First-principles data

monoclinic Nb1 Si4 W1 (No. 12) by DFT-r2SCAN → density of states at the Fermi level 0.25 per eV per atom
tetragonal Fe4 Ni15 Zn1 (No. 123) by DFT-r2SCAN → density of states at the Fermi level 0.51 per eV per atom